Simulation summary

Compound	Symmetry	Case	lab value	Theory	Remark	Result
Sr5Bi3	P63/mcm	-	-	r2SCAN+rVV10	-	shortest Sr–Bi bond length 3.32 Å
Cs2BaI4	C2/m	-	-	HSE06	-	theoretical band gap 4.26 eV
WVC	P-3m1, trigonal	-	-	PBEsol	-	electrical resistivity at 300 K 11.3 μΩ-cm
2H-PbI2	P-3m1	-	bulk modulus 15.44 GPa (CdI2 type, 298 K, adiabatic, Hill average from single-crystal constants, Brillouin scattering)	r2SCAN+rVV10	-	bulk modulus B 14 GPa
Mn8O13F3	P1, triclinic	-	-	r2SCAN+U	-	orbital-resolved DOS at EF for Mn 3d (eV⁻¹ per Mn atom) 0.073; orbital-resolved DOS at EF for O 2p (eV⁻¹ per O atom) 0.038; orbital-resolved DOS at EF for F 2p (eV⁻¹ per F atom) 0.018
SrHf2F11	Ibam	-	-	r2SCAN	-	orbital-resolved DOS at EF for Sr 4d (eV⁻¹ per Sr atom) 0.019; orbital-resolved DOS at EF for Hf 5d (eV⁻¹ per Hf atom) 0.008; orbital-resolved DOS at EF for F 2p (eV⁻¹ per F atom) 0.97
CsLaGeS4	P21/m, monoclinic	-	CsLaGeS4 (orthorhombic): density 3.938 g/cm³ (single crystal, 100 K, X-ray density)	r2SCAN+rVV10	-	energy above the ground-state hull 0.0 meV atom⁻¹; cohesive energy per atom 4.61 eV atom⁻¹; D_calc 3.95 g/cm³
TlSnVCl6	P312	-	-	r2SCAN+U+rVV10	-	density-of-states mass of conduction electrons 3.7 m_e; Nc at 300 K 1.8e+20 cm^-3; ΔE to next CB (same spin) 1.42 eV; separation between Ec↑ and Ec↓ 1.49 eV; mh 2.1 m_e; effective hole mass for density of states calculations 2.1 m_e
K2AgCuCl6	C2/m, monoclinic	-	-	r2SCAN+U+rVV10	-	occupation n_3p per Cl atom 5.6; mean energy of the filled chlorine 3p states measured from the Fermi level -2.44 eV
HoMoB4	Pbam, orthorhombic	vacant B site, site 4h at 0.21 0.81 0.5, in the growth that favours it most	-	r2SCAN with HSE06 band edges	further charges may be stable	formation energy with the Fermi level at midgap 2.23 eV
Sr2MgAg7	P-4m2	-	-	r2SCAN	-	reflectivity for light of wavelength 450 nm 72 %; reflectivity for light of wavelength 550 nm 78 %; reflectivity for light of wavelength 633 nm 78 %; reflectivity for light of wavelength 650 nm 79 %
palladium(001) on top of potassium chloride (001)	-	-	-	r2SCAN+rVV10 with HSE06 band edges	-	n-SBH 2.78 eV